DFT results

At the r2SCAN+rVV10 with dielectric-dependent hybrid r2SCAN band edges level, F-43m ZnS(110) on Pn-3m Cu2O(110) (remark: this method missed its lab check) shows a valence band offset (ZnS relative to Cu2O) of -1.65 eV and a conduction band offset (ZnS relative to Cu2O) of 0.57 eV.
According to PET-OMat-S (machine-learned potential), LaPd2Cd [R-3m] has a volume of 22.5 Å3/atom.